Simulation summary

Within r2SCAN+rVV10, C₁₃H₁₂N₂O (P1̄, #2) is found to have a 44 component of the elastic stiffness tensor in Voigt notation of 5.6 GPa, a 55 component of the elastic stiffness tensor in Voigt notation of 7.5 GPa, a 66 component of the elastic stiffness tensor in Voigt notation of 7.4 GPa, a 14 component of the elastic stiffness tensor in Voigt notation of -0.7 GPa, a 15 component of the elastic stiffness tensor in Voigt notation of 0.4 GPa and a 16 component of the elastic stiffness tensor in Voigt notation of -2.6 GPa. frolovite (Ca[B(OH)₄]₂) was studied in r2SCAN+rVV10, where its 44 component of the elastic stiffness tensor in Voigt notation equals 22.7 GPa, its 55 component of the elastic stiffness tensor in Voigt notation equals 27.4 GPa, its 66 component of the elastic stiffness tensor in Voigt notation equals 49.2 GPa, its 14 component of the elastic stiffness tensor in Voigt notation equals -3.5 GPa, its 15 component of the elastic stiffness tensor in Voigt notation equals 0.6 GPa and its 16 component of the elastic stiffness tensor in Voigt notation equals 5.9 GPa. Within r2SCAN, Sc₃Pd₃In₂Sn (Amm2, #38) is found to have a 11 component of the elastic stiffness tensor in Voigt notation of 118 GPa, a 12 component of the elastic stiffness tensor in Voigt notation of 90.5 GPa, a 13 component of the elastic stiffness tensor in Voigt notation of 85.0 GPa, a 22 component of the elastic stiffness tensor in Voigt notation of 179 GPa, a 23 component of the elastic stiffness tensor in Voigt notation of 91.5 GPa and a 33 component of the elastic stiffness tensor in Voigt notation of 177 GPa. UVSe₃ (Pnma, #62) was studied in r2SCAN, where its 11 component of the elastic stiffness tensor in Voigt notation equals 155 GPa, its 12 component of the elastic stiffness tensor in Voigt notation equals 55.5 GPa, its 13 component of the elastic stiffness tensor in Voigt notation equals 59.3 GPa, its 22 component of the elastic stiffness tensor in Voigt notation equals 120 GPa, its 23 component of the elastic stiffness tensor in Voigt notation equals 43.8 GPa and its 33 component of the elastic stiffness tensor in Voigt notation equals 94.1 GPa. Within r2SCAN, Cr₃AlB₄ (Pmmm, #47) is found to have a 44 component of the elastic stiffness tensor in Voigt notation of 190 GPa, a 55 component of the elastic stiffness tensor in Voigt notation of 182 GPa and a 66 component of the elastic stiffness tensor in Voigt notation of 208 GPa. C₂₀H₁₄N₄O₄ (P1̄, #2) was studied in r2SCAN+rVV10, where its 44 component of the elastic stiffness tensor in Voigt notation equals 12.9 GPa, its 55 component of the elastic stiffness tensor in Voigt notation equals 3.2 GPa, its 66 component of the elastic stiffness tensor in Voigt notation equals 5.3 GPa, its 14 component of the elastic stiffness tensor in Voigt notation equals 1.5 GPa, its 15 component of the elastic stiffness tensor in Voigt notation equals -0.8 GPa and its 16 component of the elastic stiffness tensor in Voigt notation equals 0.8 GPa. Within r2SCAN, CaAu₂Sn₃ (C2/m, #12) is found to have a 44 component of the elastic stiffness tensor in Voigt notation of 22.1 GPa, a 55 component of the elastic stiffness tensor in Voigt notation of 14.7 GPa, a 66 component of the elastic stiffness tensor in Voigt notation of 20.1 GPa, a 15 component of the elastic stiffness tensor in Voigt notation of -8.3 GPa, a 25 component of the elastic stiffness tensor in Voigt notation of -3.0 GPa and a 35 component of the elastic stiffness tensor in Voigt notation of -0.8 GPa. Within r2SCAN, Tutton salt Tl₂Mg(SO₄)₂·6H₂O is found to have a 44 component of the elastic stiffness tensor in Voigt notation of 8.7 GPa, a 55 component of the elastic stiffness tensor in Voigt notation of 12.5 GPa, a 66 component of the elastic stiffness tensor in Voigt notation of 5.3 GPa, a 15 component of the elastic stiffness tensor in Voigt notation of -5.6 GPa, a 25 component of the elastic stiffness tensor in Voigt notation of 0.7 GPa and a 35 component of the elastic stiffness tensor in Voigt notation of -1.8 GPa.